{"formula": "R-3m RbSmS2(0001) on F-43m GaAs(111)B", "xc": "r2SCAN+rVV10", "work of interfacial separation [J m⁻²]": 0.623, "minimum atom–atom distance between film and substrate [Å]": 2.22, "interfacial dipole energy [eV]": -5.08}
{"formula": "Fm-3m VN(100) on P4/mbm Nb3B2(100)", "xc": "r2SCAN+rVV10", "work of interfacial separation [J m⁻²]": 2.90, "minimum atom–atom distance between film and substrate [Å]": 2.09, "Φ(VN) − Φ(Nb3B2) [eV]": -0.20}
{"formula": "LiI(100) on top of RbH(100)", "xc": "r2SCAN+rVV10", "work of interfacial separation [J m⁻²]": 0.226, "minimum atom–atom distance between film and substrate [Å]": 3.55, "interfacial dipole energy [eV]": 0.843}
{"formula": "Fm-3m NiSi2(111) on P-3m1 Er2O2Se(0001), fit 2", "xc": "r2SCAN+rVV10", "remark": "this method failed a lab check: work of separation", "work of interfacial separation [J m⁻²]": 1.01}
{"formula": "RhSi(100) on top of LaP(100)", "xc": "r2SCAN+rVV10", "remark": "this method failed a lab check: work of separation", "work of interfacial separation [J m⁻²]": 1.53}
{"formula": "SrGa4(112) on top of tetragonal BaTiO3(100)", "xc": "r2SCAN+rVV10", "remark": "this method failed a lab check: work of separation", "work of interfacial separation [J m⁻²]": 1.09}
{"formula": "IrAs3(100) on top of SrS(100)", "xc": "r2SCAN+rVV10", "work of interfacial separation [J m⁻²]": 0.535, "minimum atom–atom distance between film and substrate [Å]": 2.45, "interfacial dipole energy [eV]": 1.27}
{"formula": "Au(111) on top of rhombohedral Al2O3(01-12)", "xc": "r2SCAN+rVV10", "remark": "this method failed a lab check: work of separation", "work of interfacial separation [J m⁻²]": 0.884}